Q: What does r2SCAN+rVV10 shifted to the HSE06 gap give for Sr2GaSiP in #11?
A: The theoretical absorption onset energy minus bandgap is 0.69 eV, the direct optical absorption onset E_onset at 10 μm⁻¹ is 1.25 eV, the direct contribution to the absorption coefficient at 589 nm is 35 per μm and the η_max of an ideal 0.5 μm thick solar cell (direct transitions only) is 7.2 %.